| Crystal | Symmetry | System | Method | Remark | Result |
|---|---|---|---|---|---|
| YCoZn2 | Cmcm | - | r2SCAN | - | states at the Fermi level per eV per atom of its element (Y 4d) 0.55; states at the Fermi level per eV per atom of its element (Co 3d) 0.63; states at the Fermi level per eV per atom of its element (Zn 3d) 0.011 |
| α-quartz silica | P3221 | pair made of B substituting for Si and Ga substituting for Si | HSE06 | the host may rearrange around B_Si–Ga_Si(0) | binding energy (positive if they attract) (Fermi level at the valence band's top) 0.93 eV; binding energy (positive if they attract) (between neutral defects) 1.34 eV |
| Ca2Zn5Ge3 | P-4m2 | - | r2SCAN | - | colour CIELAB (L*) 81; colour CIELAB (a*) 4; colour CIELAB (b*) -4; colour CIELAB (C*) 5 |
| Cs3RuF6 | C2/m | - | r2SCAN | - | electrons per atom (filled shells, Cs 5p) 5.9; band centre from the valence band top (filled shells, Cs 5p) -8.74 eV; electrons per atom (filled shells, Ru 4d) 6.0; band centre from the valence band top (filled shells, Ru 4d) -2.33 eV; electrons per atom (filled shells, F 2p) 5.7; band centre from the valence band top (filled shells, F 2p) -5.12 eV |
| Ag4ZrSe4 | I-42m | holes | r2SCAN+SOC | - | highest power factor over relaxation time (300 K) 12 ×10¹⁰ W/(m K² s); highest power factor over relaxation time (600 K) 28 ×10¹⁰ W/(m K² s); highest power factor over relaxation time (900 K) 36 ×10¹⁰ W/(m K² s) |
| C15H17N3 | P-1 | - | r2SCAN+rVV10 shifted to the HSE06 gap | - | refractive index at 589 nm (at 26° from b) 1.69; refractive index at 589 nm (at 60° from c) 1.86; refractive index at 589 nm (at 31° from c) 2.01 |
| Y3SbO3 | C2/m | - | r2SCAN | - | gap slope with pressure 13.9 meV/GPa; calculated gap slope with log volume -1.47 eV; calculated least direct gap slope with log volume -1.62 eV; hydrostatic bulk modulus 106 GPa |
| Pd14PtBi | Amm2 | - | r2SCAN | - | states at Fermi level with spin-orbit coupling 1.43 per eV per atom |
| B20 osmium monosilicide | - | - | r2SCAN+SOC | The undoped crystal's own electrons and holes change the coefficient by 10 μV/K or more up to 10¹⁸ per cm³ at 300 K, up to 10²⁰ at 600 K and up to 10²⁰ at 900 K, and the second set's often at heavier doping and lower temperature too. Those values hang on the gap, and on giving electrons and holes the same relaxation time. HSE06 gives these bands a gap of 0.77 eV | undoped carriers of each sign (300 K) 4.1e+17 per cm³; undoped carriers of each sign (600 K) 2.3e+19 per cm³; undoped carriers of each sign (900 K) 1.1e+20 per cm³ |
| LaNiO3 | Pm-3m | - | r2SCAN | - | mean spins with what they induce (Ni) 1 μB |
| HoCuS2 | Pnma | F substituting for S, direct coordinates 0.3 0.25 0.26, Wyckoff symbol 4c | r2SCAN with HSE06 band edges | - | zero phonon line (hole capture at charge -1) 2.12 eV; relaxation energy (hole capture at charge -1) 0.68 eV; mean phonon energy (hole capture at charge -1) 24 meV; lower bound on the Huang Rhys factor (hole capture at charge -1) 28.3; classical barrier to nonradiative capture (hole capture at charge -1) 0.76 eV; emission peak if radiative (hole capture at charge -1) 1.44 eV |
| (02-21)-oriented Li2Sn3S4 surface | R-3m | - | r2SCAN+rVV10 | perhaps lowered by a distortion | surface energy 0.21 J/m2 |
| Ca2PaIr2 | C2/c | - | r2SCAN | - | interband ε2 (0.5 eV) 44; interband ε2 (0.75 eV) 29; interband ε2 (1 eV) 25; interband ε2 (1.25 eV) 22; interband ε2 (1.5 eV) 22; interband ε2 (2 eV) 18 |
| BaPt3Al2 | P6/mmm | - | r2SCAN | - | plasma frequency 5.62 eV; rms Fermi velocity 7.89 ×10⁵ m/s; resistivity times mean free path 13.9 ×10⁻¹⁶ Ω m²; lowest plasma frequency 3.71 eV; highest plasma frequency 8.19 eV; resistivity times mean free path along best axis 7.50 ×10⁻¹⁶ Ω m² |
| MgBeSn2P4 | I-4 | conduction electrons | r2SCAN+SOC | - | highest power factor over relaxation time (with a coefficient of at least 100 microvolt per K, 300 K) 12 ×10¹⁰ W/(m K² s) |
| MnFe5 | P1 | - | PBEsol | doubtful: a reported test of magnetic order or of stability may not show what is said of it | lattice constant a 2.433 Å |
| C19H15NOS2 | P21 | - | r2SCAN+rVV10 shifted to the HSE06 gap | - | onset of direct absorption at 1 per μm 4.13 eV; calculated onset above band gap 0.08 eV; onset of direct absorption at 10 per μm 4.83 eV; direct absorption at 589 nm 0.00 per μm; efficiency of an ideal solar cell 0.5 μm thick by direct absorption 0.0 % |
| D022 titanium trialuminide | - | - | MACE-MPA-0 (machine-learned potential) | - | lowest optical phonon at the zone centre (negative if imaginary) 192.7 cm⁻¹ |
| Ag2SiTe2Se | Cmc21 | - | r2SCAN+rVV10 | - | volume 27.9 Å³/atom |
| Ta4CoGe | P4/mcc | - | r2SCAN | - | interband ε2 (3 eV) 20; interband ε2 (5 eV) 12 |
| Ta(110) deposited on corundum-type Al2O3(11−20) | - | - | r2SCAN+rVV10 | this method failed a lab check: a work of adhesion's change between two substrates | work of separation 2.42 J/m²; work of adhesion (at most twice the metal's surface energy) 2.42 J/m²; contact angle 98.8 degrees |
| PbGaNpO5 | C2/c | - | r2SCAN | - | energy above hull 63 meV/atom; cohesive energy 5.41 eV/atom; density 7.95 g/cm³; formation energy with spin-orbit coupling -2.355 eV/atom |
| La4NiAl3O12 | I4/mmm | - | r2SCAN+U | - | mean Bader charge (La) 2.16 e; mean Bader charge (Ni) 1.50 e; mean Bader charge (Al) 2.59 e; mean Bader charge (O) -1.49 e |
| CaAu2In2 | - | (100)-cut slab, thickness t ≈ 9 Å (ordered-cell indices), Sn substitution at the outermost In sites | PBEsol | - | work function 4.11 eV |
| ordered Ta3Te1.5S0.5 | Amm2 | uniaxially strained by -1% along [010] | rVV10 | - | lowest optical phonon at the zone centre (negative if imaginary) 47.36 cm⁻¹ |
| Ni6PdPt5 | Immm | - | r2SCAN | - | mean Bader charge (Ni) 0.41 e; mean Bader charge (Pd) -0.17 e; mean Bader charge (Pt) -0.45 e |
| SrLa2Bi9 | P4/mmm | - | r2SCAN+rVV10 | - | permittivity at 633 nm (ε1) -18; permittivity at 633 nm (ε2) 23 |
| (100)-oriented Ca3Ir4Sn4 surface | I-43m | 8.0-Å-thick slab | optB88-vdW | doubtful: it includes the strain energy of another functional's geometry | surface energy 1.28 J/m2 |
| PrCu4Al8 | I4/mmm | - | r2SCAN | - | superconducting temperature at other mu star without 4f moments (0.10) 0.00 K; superconducting temperature at other mu star without 4f moments (0.16) 0.00 K |
| HfTaCo | Ima2 | - | r2SCAN | - | resistivity times mean free path along worst axis 21.8 ×10⁻¹⁶ Ω m² |
| In4BP3As2 | Imm2 | - | revTPSS | doubtful: the gap is so narrow that the bands may be inverted | hole mass (harmonic mean over directions) 0.363 m_e |
| Ba4InSn3 | Pmm2 | - | r2SCAN | metallic, and in good metals electrons carry most of the heat | bulk over shear modulus 1.63; longitudinal sound speed 3.17 km/s; transverse sound speed 1.84 km/s; mean sound speed 2.04 km/s; Debye temperature 177 K; minimum lattice thermal conductivity 0.32 W/(m K) |